Computed values

CeCoSi (P4/nmm) by PBE => net magnetic moment 0.41 μB per atom
ZrSn2F8 (C2/m) by r2SCAN+rVV10 => net magnetic moment 0.00 μB per atom
CaMnO3 (R-3c) by r2SCAN+U => net magnetic moment 0.00 μB per atom
YFe2H5 (P4/nmm) by r2SCAN => net magnetic moment 0.52 μB per atom
LaBiSe3 (Pnma) by PBE => net magnetic moment 0.00 μB per atom
Sn2TeS (Pmc21) by PBE => net magnetic moment 0.00 μB per atom
CaBe2Sb2 (P-3m1) by r2SCAN+rVV10 => net magnetic moment 0.00 μB per atom
ThTeSe (P213) by r2SCAN => net magnetic moment 0.00 μB per atom
Na14Bi5 (I-4) by r2SCAN => net magnetic moment 0.00 μB per atom
Si6XeO12 (R-3) by r2SCAN => net magnetic moment 0.00 μB per atom
karrooite (MgTi2O5) (Cmcm) by r2SCAN+U => net magnetic moment 0.00 μB per atom
W4CrSiB2 (I4/mcm) by r2SCAN => net magnetic moment 0.00 μB per atom
KNaSiF6 (P312) by r2SCAN => net magnetic moment 0.00 μB per atom
Co2CuNi (Cmmm) by PBE => net magnetic moment 0.96 μB per atom
BaAcAl6 (Pmma) by r2SCAN => net magnetic moment 0.00 μB per atom
Zr2Au (I4/mmm) by r2SCAN => net magnetic moment 0.00 μB per atom